DFT results

We ran r2SCAN with HSE06 band edges on $\mathrm{Mn_{Mo}}$ in monoclinic Bi$_{2}$Mo$_{3}$O$_{12}$ in P2$_{1}$/c (4e Wyckoff site, (x, y, z) = (0.26, 0.13, 0.8)) and found that its unpaired electron count at charge +1 is 0.00, its unpaired electron count at charge 0 is 1, its unpaired electron count at charge -1 is 2, its unpaired electron count at charge -2 is 3 and its unpaired electron count at charge -3 is 4.
When trigonal Ca$_{3}$Mg$_{2}$Cu$_{2}$As$_{4}$(10$\bar{1}$1) surface in P$\bar{3}$m1 (top layer As, then Ca, from the bulk band edges) is calculated with DFT-HSE06, the surface ionization potential is 3.85 eV.
We ran r2SCAN+rVV10 on orthorhombic La$_{3}$ScTe$_{4}$ in Cmmm and found that its computed band gap is 0.00 eV.
When tetragonal Pd$_{3}$Pt$_{4}$Ge in I4/mmm is calculated with DFT-r2SCAN, the absorption cross section per unit volume of a small sphere in water from 400 to 700 nm is 14 μm²/μm³ and the absorption cross section per unit volume of a small sphere in water from 700 to 1350 nm is 2.6 μm²/μm³.